Computed values

| Crystal | Symmetry | Theory | Result |
|---|---|---|---|
| SrMo₂O₁₂As₂ | P2₁/c, #14 | r²SCAN | unit cell volume (Z = 2) 476.7 Å³ |
| Bi₂CaS₂O₂ | Cm, #8 | r²SCAN | volume of the conventional unit cell (14 atoms) 336.8 Å³ |
| YAg | Cmcm | AM05 | unit cell volume 190.0 Å³; number of formula units Z 4 |
| Mn2GaSbO6 | R3 | r²SCANh | conventional cell volume (hexagonal axes) 335.4 Å³; number of atoms in the cell 30 |
| SnNi₂Sb | P-6m2, #187 | BLYP | cell volume 74.95 Å³; number of atoms in the cell 4 |
| TiTaAl2 | I4/mmm | r²SCAN | cell volume 129.7 Å³; number of formula units Z 2 |
| W₆Ta | C2/m, #12 | EAM (force field) | unit cell volume (14 atoms) 225.3 Å³ |
| IrTaSi | Pnma, #62 | GGA-PBEsol | unit cell volume 174.8 Å³; number of atoms in the cell 12 |